DFT results

r2SCAN predicts that NiPt3Zn4 (space group No. 10) has a net moment of 0.00 μB/formula unit.
r2SCAN predicts that Ra3Cl (space group No. 182) has a net moment of 1.03 μB/formula unit.
r²SCAN+rVV10 gives Ru2InSb5 (space group No. 4) a net moment of 0.00 μB/formula unit.
r²SCAN+rVV10 gives MnTiO4 (space group No. 65) a net moment of 0.00 μB/formula unit.
r2SCAN predicts that IrGa2 (space group No. 225) has a net moment of 0.00 μB/formula unit.
r2SCAN predicts that Ta3MoC4 (space group R-3m) has a net moment of 0.00 μB/formula unit.
revTPSS gives Ni3B (space group No. 62) a net moment of 0.00 μB/formula unit.
r²SCAN+rVV10 gives Hf2IBr3 (space group No. 31) a net moment of 0.00 μB/formula unit.
HSE06 gives ZnMnS2 (space group No. 26) a net moment of 0.00 μB/formula unit.
HSEsol predicts that Rb2CuGaBr6 (space group No. 225) has a net moment of 0.00 μB/formula unit.
r2SCAN predicts that Gd3GaO6 (space group No. 36) has a net moment of 0.00 μB/formula unit.
PBEsol gives HfTi2TaO8 (space group No. 6) (remark: another spin order may be lower) a net moment of 0.79 μB/formula unit.